Simulation summary

Ba₂GaPt₃ (space group Pmm2, No. 25); r²SCAN; V/N 26.2 Å3/atom
AgIn₄ (space group I4₁/a, No. 88); BEEF-vdW; electronic DOS in a window of about ±0.2 eV centered on the Fermi energy 0.448 states/eV per atom
GaBiSbInO6 (space group R3), at 2 GPa; PBEsol; calculated direct band gap 2.931 eV
Ca₃In₂Zn₄ (space group C2/m, No. 12); r²SCAN; ε2 at 0.5 eV excluding the intraband (Drude) term 51; ε2 at 0.75 eV excluding the intraband (Drude) term 45; ε2 at 1 eV excluding the intraband (Drude) term 26; ε2 at 1.25 eV excluding the intraband (Drude) term 21; ε2 at 1.5 eV excluding the intraband (Drude) term 30; ε2 at 2 eV excluding the intraband (Drude) term 14
tetragonal ZrO₂(101)/SrZn₂P₂(0001) interface; r2SCAN+rVV10; work of separation 0.751 J m⁻²; shortest nearest-neighbour distance across the interface 2.06 angstrom; dipole-induced potential shift at the interface -0.502 eV
Br₄Fr₂I₂Nb (space group I4/mmm, No. 139); HSE06; size of the largest magnetic moment inside any niobium atomic sphere 0.69 μ_B
Ag₂LaSn₂ (space group C2/m, No. 12); r²SCAN; D(EF) 0.30 per eV per atom
ML ZrSe₂ in contact with PdBi₂; r2SCAN+rVV10; ideal work of separation (unrelaxed) 0.475 J m⁻²; out-of-plane spacing between the 2D layer and the electrode 3.12 angstrom; WF of the contact 3.79 eV; vacuum level shift on adding the 2D layer 1.31 eV
amorphous Hf57Si35Sr8 oxide; r2SCAN+rVV10 (remark: a learned potential made the glass; this method failed its lab check; its conductivities tend to be low); thermal conductivity (Allen-Feldman, 600 K) 0.770 W m⁻¹ K⁻¹
Ga₅HfRh₆ (space group Cmmm, No. 65); r²SCAN; Hf 5d projected DOS at the Fermi level (states/eV per Hf atom) 0.22; Rh 4d projected DOS at the Fermi level (states/eV per Rh atom) 0.32; Ga 4s projected DOS at the Fermi level (states/eV per Ga atom) 0.031; Ga 4p projected DOS at the Fermi level (states/eV per Ga atom) 0.14
RhSi(111)/TiO₂(110) (P4₂/mnm) interface; r2SCAN+rVV10 with HSE06 band edges (remark: this method failed a lab check: a barrier's change between two metals on one substrate); n-type Schottky barrier 0.428 eV; p-type Schottky barrier 2.95 eV
AlO₆ScY₂ (space group R-3, No. 148); N12; calculated electronic band gap 4.32 eV
O₅TaV(100) (space group P2₁/c, No. 14), O-terminated, with V and 2 O beneath, from the bulk band edges; HSE06; surface ionization potential 9.55 eV
YAg3 (space group I4/mmm); r²SCAN; electric field gradient Vzz at Y 3.53 ×10²¹ V/m²; EFG asymmetry parameter η at the Y site 0.00
Cd₄Te₅Zn (space group R3m, No. 160), In_Cd, 3a site at (0, 0, 0.2); HSE06; (1+/0) defect level above the top of the valence band 1.56 eV; donor ionization energy (1+/0) 0.01 eV
Hg₂MgS₃ (space group Imm2, No. 44); r2SCAN+rVV10 and r2SCAN; C11 88.6 GPa; C12 41.7 GPa; C13 56.7 GPa; C22 87.2 GPa; C23 54.8 GPa; C33 70.6 GPa
Sn2Ge3Se2Te3 (space group Imm2), +3% uniaxial strain along [001], other dimensions held; r2SCANh; calculated direct band gap 0.492 eV
DyP₂Ru₂ (space group I4/mmm, No. 139); r²SCAN; optical reflectivity R at 450 nm 40 %; optical reflectivity R at 550 nm 45 %; optical reflectivity R at 633 nm 47 %; optical reflectivity R at 650 nm 47 %
FeLaNi₂ (space group P6₃/mmc, No. 194); r²SCAN; formation energy per atom -0.17 eV/atom
AuRu₂Sc₃ (space group P4/mmm, No. 123); PBEsol+DMFT; calculated electronic band gap 0.00 eV
ML phosphorene in contact with Ru(11-20); r2SCAN+rVV10 (remark: the sheet didn't stay whole); ideal work of separation (unrelaxed) 6.338 J m⁻²; out-of-plane spacing between the 2D layer and the electrode 1.49 angstrom; WF of the contact 4.426 eV
CaCu2S2 (space group I41/amd); HSE06; calculated electronic band gap 2.75 eV
Mg₃O₄Sc (space group Cmmm, No. 65); r²SCAN; bulk elastic modulus 156 GPa
H interstitial at the A-type CoSi₂(111)/Si(111) interface, 1.95×10¹⁴ cm⁻²; HSE06 (remark: an idealized interface; the same calculation in r2SCAN failed its lab check); n-type Schottky barrier height 0.36 eV; SBH for holes 0.80 eV
Ca4ZnO5 (space group I4), electrons; HSE06 + SOC; maximum PF/τ at 300 K 2.6 ×10¹⁰ W/(m K² s); maximum PF/τ at 600 K 7.3 ×10¹⁰ W/(m K² s); maximum PF/τ at 900 K 13 ×10¹⁰ W/(m K² s)
Ra2LaRuO6 (space group Fm-3m); r²SCAN; number of electrons in occupied 5d states per La atom 1.4; centroid of the occupied La 5d PDOS (E_VBM = 0) -3.10 eV; number of electrons in occupied 4f states per La atom 0.3; centroid of the occupied La 4f PDOS (E_VBM = 0) -2.00 eV; number of electrons in occupied 4d states per Ru atom 5.5; centroid of the occupied Ru 4d PDOS (E_VBM = 0) -4.01 eV
OsSbSe (space group P2₁/c, No. 14), v_Os, Δμ at the growth limit of lowest defect ΔHf; r2SCAN with HSE06 band edges (remark: further charges may be stable); formation energy at the VBM for charge state 0 2.16 eV; formation energy at the VBM for charge state -1 3.04 eV; formation energy at the VBM for charge state -2 4.03 eV; formation energy at the VBM for charge state -3 5.45 eV
AuPt₄Y (space group F-43m, No. 216); PBEsol + SOC; superconducting critical temperature Tc at μ* = 0.10 2.6 K; superconducting critical temperature Tc at μ* = 0.16 1.4 K
Mg6AlO8 (space group Fm-3m); r²SCAN; wavelength at the reflectance minimum 570 nm; dip reflectance 1 %
pyrochlore Ge₂In₂O₇, p-type carriers; HSE06 + SOC; thermoelectric power (TEP) at 600 K with doping of 1e+18 per cubic centimetre 851 uV/K; thermoelectric power (TEP) at 600 K with doping of 1e+19 per cubic centimetre 653 uV/K; thermoelectric power (TEP) at 600 K with doping of 1e+20 per cubic centimetre 454 uV/K; thermoelectric power (TEP) at 600 K with doping of 1e+21 per cubic centimetre 254 uV/K
Ba₅S₄Te (space group C2/m, No. 12); r2SCAN+rVV10; calculated electronic band gap 2.00 eV
B₂CaO₆Sr₂ (space group C2/m, No. 12); r²SCAN; high-frequency dielectric constant 3.04; lattice contribution to the static dielectric constant 8.47; refraction index 1.74; n_max − n_min 0.083; reflectance R (hν < Eg) 0.073; αel 13.3 Å³ per formula unit